Formula	Symmetry	Theory	Remark	Bulk over shear modulus	Longitudinal sound speed [km/s]	Transverse sound speed [km/s]	Mean sound speed [km/s]	Debye temperature [K]	Minimum lattice thermal conductivity [W/(m K)]
La$_{4}$N$_{2}$Se$_{3}$	C2/c, #15	r2SCAN+rVV10	-	2.04	4.33	2.36	2.63	267	0.59
Rb$_{3}$(B$_{12}$H$_{12}$)I	R$\bar{3}$m, #166	r2SCAN	-	1.60	3.35	1.96	2.17	276	0.74
C$_{3}$H$_{5}$Cl$_{3}$MnN$_{2}$	C2/c, #15	r2SCAN+rVV10	-	2.40	3.66	1.89	2.12	268	0.75
barium lanthanum cobalt oxide Ba$_{2}$La$_{2}$Co$_{4}$O$_{11}$	P2/m, #10	r2SCAN+U	-	1.90	5.99	3.33	3.71	472	1.3
tin tungsten oxide Sn$_{3}$WO$_{6}$	C2/c, #15	r2SCAN+rVV10	-	1.75	3.03	1.72	1.92	225	0.56
zinc cobalt selenide ZnCo$_{4}$Se$_{8}$	F$\bar{4}$3m, #216	r2SCAN	metallic, and in good metals electrons carry most of the heat	3.82	3.91	1.72	1.95	216	0.57
Fe-Rh-Ga compound FeRh$_{6}$Ga	C2/m, #12	r2SCAN	metallic, and in good metals electrons carry most of the heat	2.28	5.82	3.06	3.43	427	1.2
BaPb$_{2}$IF$_{5}$	P4/nmm, #129	r2SCAN	-	2.42	2.95	1.52	1.70	186	0.45